compound & symmetry & method & Tc with μ* = 0.10 [K] & Tc with μ* = 0.16 [K] \\
\hline
La5BiTe4 & I4/mmm & PBEsol + spin-orbit coupling & 0.00 & 0.00 \\
hexagonal Au₅Ba & #191 & r2SCAN & 2.4 & 1.3 \\
WGe2 & Pnma & PBEsol + spin-orbit coupling & 0.00 & 0.00 \\
orthorhombic Ca₄Ga₃Pt & #25 & r2SCAN & 0.42 & 0.00 \\